Computed values

crystal	space group	theory	result
Mo₂S₃Se	C2/m	rev-vdW-DF2	cell volume V 445.2 Å³; number of formula units Z 4
CoIrAg	I4mm	BEEF-vdW	cell volume V 88.95 Å³; number of atoms in the cell 6
GeSi₂C₃	P6₃mc	SCAN	cell volume V (12 atoms) 130.6 Å³; volume per atom 10.89 Å³
Ag₃GaSe₃	P2₁/c	DFT (r2SCAN)	cell volume V (Z = 4) 649.0 Å³